First-principles data

Task: estimate the r2SCAN+rVV10 result for non-crystalline (SnO2)0.684(In2O3)0.171(Ga2O3)0.145 (remark: a learned potential made the glass).
Answer: harmonic vibrational heat capacity per unit mass at 500 K 0.455 J/(g K) and harmonic vibrational heat capacity per unit mass at 600 K 0.470 J/(g K)

Task: estimate the HSE06 result for KRb2Te3 (Pbam).
Answer: calculated minimum direct energy gap 0.96 eV and calculated electronic band gap Eg with SOC included 0.86 eV

Q: What does r2SCAN+U give for Rb3Mn2Cl2F5 (I4/mmm)?
A: The modulus of the chlorine nuclear quadrupole coupling e²Qq/h is 12.0 MHz and the max. NQR freq. (Cl) is 6.02 MHz.

Q: What does PBEsol give for MgCd2Hg2Se5 (I-4m2)?
A: The G_VRH is 14.72 GPa, the Young's modulus (Voigt–Reuss–Hill average) is 40.25 GPa, the elastic modulus C11 is 75.78 GPa, the elastic modulus C12 is 32.34 GPa, the elastic modulus C13 is 45.04 GPa and the elastic modulus C33 is 59.60 GPa.

Q: What does PBEsol give for hcp Al (P63/mmc)?
A: The elastic modulus C13 is 55.79 GPa, the elastic modulus C33 is 123.5 GPa, the elastic modulus C44 is 14.76 GPa, the Poisson's ratio from the Hill-averaged bulk and shear moduli is 0.366, the longitudinal sound velocity vl (polycrystalline) is 6.341 km/s and the isotropic aggregate VS is 2.913 km/s.
In the lab, Al (Fm-3m) shows a longitudinal speed of sound of 6.35 km/s (commercial purity 1100-O) and a transverse speed of sound of 3000 m/s. In the lab, Al (phase not stated) shows a Poisson's ratio of 0.35 (298 K, approximate, includes dilute alloys).

Q: What does r2SCAN give for Cu2O4Y (I4_1/a)?
A: The rms vibrational amplitude of yttrium in the c direction at 298 K is 0.060 angstrom, the u_rms,⊥c(Y, 298 K) is 0.066 angstrom, the rms vibrational amplitude of copper in the c direction at 298 K is 0.057 angstrom, the u_rms,⊥c(Cu, 298 K) is 0.069 angstrom, the rms vibrational amplitude of oxygen in the c direction at 298 K is 0.066 angstrom and the u_rms,⊥c(O, 298 K) is 0.078 angstrom.

Task: estimate the r2SCAN+rVV10 with HSE06 band edges result for an interstitial hydrogen atom (H(i)) in AgCu2Se4Ta (P-42m) (in the growth that favours it most).
Answer: formation energy E_f of the defect with charge +1 for a Fermi level at the top of the valence band 1.23 eV, formation energy E_f of the defect with charge 0 for a Fermi level at the top of the valence band 2.05 eV and formation energy E_f of the defect with charge -1 for a Fermi level at the top of the valence band 3.33 eV

Task: estimate the r2SCAN+rVV10 result for hexagonal GaN (0001)A/hexagonal InGaO3 (0001).
Answer: work of separation 2.64 J/m^2, minimum atom–atom distance between film and substrate 1.79 angstrom and interfacial dipole -0.196 eV

Task: estimate the r2SCAN + SOC result for B2Nb3Ru5 (P4/mbm) (remark: The undoped crystal's own electrons and holes change the coefficient by 10 μV/K or more up to 10²¹ per cm³ at 300 K, up to 10²¹ at 600 K and up to 10²¹ at 900 K, and the second set's often at heavier doping and lower temperature too. Those values hang on the overlap, and on giving electrons and holes the same relaxation time. r2SCAN can close a real gap).
Answer: undoped electrical conductivity over relaxation time along the a axis at room temperature 31 ×10¹⁸ per Ω m s, undoped electrical conductivity over relaxation time along the a axis at 600 K 30 ×10¹⁸ per Ω m s, undoped electrical conductivity over relaxation time along the a axis at 900 K 30 ×10¹⁸ per Ω m s, conductivity-to-relaxation-time ratio (undoped, c direction, 300 K) 390 ×10¹⁸ per Ω m s, conductivity-to-relaxation-time ratio (undoped, c direction, 600 K) 390 ×10¹⁸ per Ω m s and conductivity-to-relaxation-time ratio (undoped, c direction, 900 K) 390 ×10¹⁸ per Ω m s

Q: What does r2SCAN give for As2OYb4 (I4/mmm)?
A: The As 4p PDOS per atom integrated over occupied states is 3.8, the mean energy of the filled arsenic 4p states measured from the Fermi level is -3.30 eV, the O 2p PDOS per atom integrated over occupied states is 4.8 and the mean energy of the filled oxygen 2p states measured from the Fermi level is -6.13 eV.

Q: What does SG4 give for ordered Zn0.25Cd0.75S0.75Se0.25 (P3m1) (at 1 GPa) (remark: doubtful)?
A: The static relative permittivity is 10.

Task: estimate the r2SCAN+U result for Fe2Sc2O7 (Fd-3m).
Answer: unscreened plasma energy of the conduction electrons 2.30 eV, lowest plasmon energy 10.28 eV, solar energy absorption of an opaque layer 73 %, light transmittance τv of a 10 nm layer 72 % and average interband ε₂ between 800 and 2500 nm 7.6

Task: estimate the PBEsol result for Ra2NaAg3Si2S8 (P2) (remark: doubtful: the cell and its end members may not have kept one structure).
Answer: mixing enthalpy with respect to I222 RaAg2SiS4 and I222 RaNa2SiS4 1.153 meV per atom

Task: estimate the r2SCAN with HSE06 band edges result for substitutional oxygen on the sulfur site (O(S)) in ternary skutterudite Ge3Ir2S3 (R-3) (site 18f at 0.03 0.19 0.83, in the growth that favours it most).
Answer: E_form (EF at midgap) 1.40 eV

Q: What does r2SCAN+rVV10 give for AlCuSe2 (P4_2/m)?
A: The bulk/shear modulus ratio is 2.14, the longitudinal sound velocity is 2.64 km/s, the shear sound velocity is 1.41 km/s, the mean sound velocity vm is 1.58 km/s, the Debye characteristic temperature is 161 K and the minimum lattice thermal conductivity is 0.36 W m⁻¹ K⁻¹.

Task: estimate the HSE06 result for ordered Cs1.5Rb0.5NaAs (P3m1).
Answer: calculated bandgap 0.7 eV

Q: What does OFR2 give for Au4RhSc5 (P4/mmm) (remark: doubtful: it includes the strain energy of another functional's geometry)?
A: The heat of formation is -0.8 eV per atom.

Q: What does an estimate of Ce³⁺'s light (r2SCAN+U ΔSCF and a learned potential's force constants) give for tetragonal O4SrW?
A: The Ce(III) luminescence Stokes shift (est.) is 0.27 eV and the estimated FWHM of each of the two Ce³⁺ emission bands at room temperature is 221 meV.

Q: What does r2SCAN give for CaMn3Pd2 (P6/mmm)?
A: The D_calc is 6.26 g/cm3, the energy relative to competing phases is 64 meV per atom, the cohesive energy of the solid is 3.68 eV per atom and the density of states at the Fermi energy is 0.54 per eV per atom.

Q: What does r2SCAN+U give for a neutral missing vanadium atom (Va(V)) in Ca4O5V (I4/m) (V-rich)?
A: The ΔEf is 1.4 eV.

Task: estimate the r2SCAN + SOC result for p-type transport in MoNb2O8 (P1).
Answer: maximum S²σ/τ at room temperature 12 ×10¹⁰ W/(m K² s), maximum S²σ/τ at 600 K 27 ×10¹⁰ W/(m K² s) and maximum S²σ/τ at 900 K 40 ×10¹⁰ W/(m K² s)

Task: estimate the r2SCAN+rVV10 result for Cl6Ge2LiTl (C2/c).
Answer: volume 27 Å3/atom

Q: What does r2SCAN give for CsO8SbV2 (P2_1/c)?
A: The stiffness matrix element C44 is 7.2 GPa, the stiffness matrix element C55 is 28.9 GPa, the stiffness matrix element C66 is 17.9 GPa, the stiffness matrix element C15 is 6.0 GPa, the stiffness matrix element C25 is -0.6 GPa and the stiffness matrix element C35 is 6.7 GPa.

Q: What does optPBE-vdW give for Cu3Mg2Sb (P-3m1)?
A: The volume is 17 Å3/atom.

Task: estimate the r2SCAN+rVV10 result for R-3m Bi2Te3(0001) on Fm-3m Rb2Te(111).
Answer: work of separation 0.21 J/m^2 and minimum atom–atom distance between film and substrate 3.57 angstrom

Task: estimate the r2SCAN result for CdHPd3 (Pm-3m).
Answer: PDOS(EF) of palladium 4d orbitals per eV per atom of Pd 0.60, PDOS(EF) of cadmium 4d orbitals per eV per atom of Cd 0.019 and PDOS(EF) of hydrogen 1s orbitals per eV per atom of H 0.093

Task: estimate the r2SCAN result for Au2Ca5Ga2 (Cmce).
Answer: absorptive part of the interband relative permittivity at 0.5 eV 73, absorptive part of the interband relative permittivity at 0.75 eV 35, absorptive part of the interband relative permittivity at 1 eV 23, absorptive part of the interband relative permittivity at 1.25 eV 18, absorptive part of the interband relative permittivity at 1.5 eV 16 and absorptive part of the interband relative permittivity at 2 eV 14

Q: What does HSE06 give for Ac2MgO6Rh (P2_1/c)?
A: The calculated bandgap is 1.4 eV.

Q: What does r2SCAN give for Ag3Mg6Pd (P2_1/m)?
A: The heat of formation is -0.3 eV per atom.

Task: estimate the r2SCAN+D3(BJ) result for a 2D sheet of ordered GaSe0.5S0.5 (P-3m1) (1 layer).
Answer: cleavage energy Ecl 0.3 J/m^2

Task: estimate the r2SCAN result for C3V5Zn2 (R-3m).
Answer: C_abs/V of a small sphere in water (400–700 nm) 14 μm²/μm³ and C_abs/V of a small sphere in water (700–1350 nm) 4.3 μm²/μm³

Task: estimate the r2SCAN+rVV10 result for CuC10N2H6Br6 (P-1).
Answer: E_hull 269 meV per atom, cohesive energy of the solid 4.55 eV per atom and D_calc 2.96 g/cm3